Computed values

SevenNet-0 (machine-learned potential) predicts that Au₃Cu₅Sb₈ (P3̄m1) has a unit cell volume (16 atoms) of 340.3 Å³. PET-OMat-S+D3(BJ) (machine-learned potential) predicts that NaAgInGaTe₄ (I4̄) has a unit cell volume of 535.8 Å³, a number of atoms in the cell of 16 and a volume per atom of 33.49 Å³. r²SCAN+U predicts that RbFe₂F₇ (P6̄2m) has a unit cell volume (Z = 1) of 459.7 Å³. r²SCAN+rVV10 predicts that BP (P-6m2) has a unit cell volume of 65.60 Å³, a number of atoms in the cell of 4 and a volume per atom of 16.40 Å³.